DFT results

Formula & Symmetry & Method & Result \\
\hline
HfZrTiNi3PdAs4 & Pm & r2SCAN & elastic tensor component C44 75.5 GPa; elastic tensor component C55 54.7 GPa; elastic tensor component C66 72.3 GPa; elastic tensor component C15 5.7 GPa; elastic tensor component C25 0.5 GPa; elastic tensor component C35 6.7 GPa \\
Pd3SbAs & C2/m & r2SCAN & elastic tensor component C46 8.5 GPa \\
HfRh & Pm-3m, no. 221 & r2SCAN & elastic tensor component C11 193 GPa; elastic tensor component C12 188 GPa; elastic tensor component C44 56.1 GPa \\
SnTa2O6 & C2/m, no. 12 & r2SCAN & elastic tensor component C46 12.0 GPa \\
HfZrAs2 & P63mc & r2SCAN & elastic tensor component C11 190 GPa; elastic tensor component C12 91.1 GPa; elastic tensor component C13 99.0 GPa; elastic tensor component C33 220 GPa; elastic tensor component C44 118 GPa \\
CuTaVS4 & Imma, no. 74 & r2SCAN & elastic tensor component C44 40.6 GPa; elastic tensor component C55 43.6 GPa; elastic tensor component C66 35.1 GPa \\
Mg6Ag5Au & Cmmm, no. 65 & r2SCAN & elastic tensor component C11 136 GPa; elastic tensor component C12 21.5 GPa; elastic tensor component C13 62.9 GPa; elastic tensor component C22 135 GPa; elastic tensor component C23 62.1 GPa; elastic tensor component C33 99.3 GPa \\
Sb4SiTe7 & P-3m1, no. 164 & r2SCAN+rVV10 & elastic tensor component C11 83.2 GPa; elastic tensor component C12 18.5 GPa; elastic tensor component C13 19.8 GPa; elastic tensor component C33 38.9 GPa; elastic tensor component C44 24.1 GPa; elastic tensor component C14 11.6 GPa \\
TiRh3Ga2 & Cmmm, no. 65 & r2SCAN & elastic tensor component C11 304 GPa; elastic tensor component C12 145 GPa; elastic tensor component C13 187 GPa; elastic tensor component C22 297 GPa; elastic tensor component C23 200 GPa; elastic tensor component C33 237 GPa \\
Mg2Ga2Te2S3 & P-3m1, no. 164 & r2SCAN+rVV10 & elastic tensor component C11 96.5 GPa; elastic tensor component C12 32.2 GPa; elastic tensor component C13 12.1 GPa; elastic tensor component C33 50.9 GPa; elastic tensor component C44 14.5 GPa; elastic tensor component C14 2.7 GPa \\
Dy3Cu4Si4 & Immm, no. 71 & r2SCAN & elastic tensor component C11 227 GPa; elastic tensor component C12 75.8 GPa; elastic tensor component C13 57.6 GPa; elastic tensor component C22 211 GPa; elastic tensor component C23 53.2 GPa; elastic tensor component C33 237 GPa \\
Sr3Pd4Si2 & C2/m, no. 12 & r2SCAN & elastic tensor component C46 8.9 GPa \\